cobalt(II) telluride (CoTe) in P4/nmm, No. 129
functional: r²SCAN with spin-orbit coupling, self-consistent
MAE per unit volume K in r2SCAN with self-consistent spin-orbit coupling: 0.56 MJ/m³
self-consistent r2SCAN magnetic anisotropy energy per magnetic atom: 0.155 meV